formula & symmetry & case & functional & calculated band gap [eV] \\
\hline
BaCu2Zn intermetallic & Pmmn, no. 59 & - & DFT (r2SCAN) & 0.00 \\
KNaBa2Br6 (potassium sodium barium bromide) & R3, no. 146 & biaxially strained by -1.5% in the (0001) plane & GW (G0W0@r2SCAN) & 7.21 \\
EuMg2Sb2 & P-3m1 & on the r2SCAN+rVV10 structure & hybrid DFT (HSE06) & 1.04 \\
ordered PbGe0.5Sn0.5 & Pmm2, no. 25 & under 4.5 GPa & r2SCAN+rVV10+SOC & 0.00 \\